DFT results

According to DFT (r2SCAN), LiNbFeSi [F-43m] has a convex hull distance ΔE_hull of 97 meV/atom, a cohesive energy of 4.66 eV/atom and a calculated density of 6.29 g/cm3.